r2SCAN meta-GGA predicts that tricopper silicide (Pm-3m) has a shear modulus of 66.6 GPa, a Young's modulus of 176 GPa, a Poisson ratio of 0.32, a density of 7.81 g/cm³, a hydrostatic bulk modulus of 164 GPa and a universal anisotropy index of 0.52.
r2SCAN meta-GGA predicts that Ca2LaRh9 (R-3m) has a plasma frequency of 3.39 eV, a rms Fermi velocity of 2.88 ×10⁵ m/s, a resistivity times mean free path of 14.1 ×10⁻¹⁶ Ω m², a lowest plasma frequency of 2.36 eV, a highest plasma frequency of 3.81 eV and a resistivity times mean free path along best axis of 11.9 ×10⁻¹⁶ Ω m².